With r2SCAN+rVV10 with HSE06 band edges, we obtain for the Co₂FeAl(110)/InGaP₂(100) [zincblende (110)] interface (remark: this method failed a lab check: a barrier's change between two metals on one substrate) a barrier height ΦBn of 0.54 eV and a barrier height ΦBp of 1.24 eV.
With DFT (r2SCAN), we obtain for Cu₃Sc₂Y [P4/mmm] a R at λ = 450 nm of 30 %, a R at λ = 550 nm of 41 %, a R at λ = 633 nm of 45 % and a R at λ = 650 nm of 48 %.
Calculations on SiAs₂Te₄ [R3̄m] with r2SCAN+rVV10 yield an electronic density of states at the Fermi level N(EF) of 0.033 per eV per atom.
With DFT (r2SCAN), we obtain for BaSeF [C2/m] a plasma energy (minimum over polarisation directions) of 0.01 eV, a ratio of the second-largest to the largest principal plasma energy of 0.93, a flat-surface absorptance averaged over the solar spectrum of 56 %, a luminous transmittance in daylight (10 nm film) of 97 %, a Q_LSP (−ε′/ε″) at 633 nm of 0.00 and a reflectance (633 nm) of 53 %.
With r2SCAN+rVV10 with HSE06 band edges, we obtain for Fm-3m AgBr(100) on F-43m CdS(100) a valence band offset ΔEv (positive if lower in CdS) of 0.127 eV and a conduction band offset ΔEc (positive if lower in CdS) of -0.0386 eV.
With DFT (r2SCAN), we obtain for Ga₄InAu₃La₂ [P4̄m2] an interband ε2 at 3 eV of 13 and an interband ε2 at 5 eV of 7.0.
Calculations on Ga₂Hf₂N [P6₃/mmc] with DFT (r2SCAN) yield a formation energy ΔEcp relative to the most competing phases of 144 meV atom⁻¹, a cohesive energy per atom of 5.56 eV per atom and an electronic density of states at the Fermi level N(EF) of 0.47 per eV per atom.
Calculations on a Bi_{Sb} center (next to 2 Au and 3 Se) in AuSb₃Se₃ [P2₁/m] (substitution level 1/12) with OFR2 (remark: doubtful: it includes the strain energy of another functional's geometry) yield a substitution energy E_sub of -0.05 eV.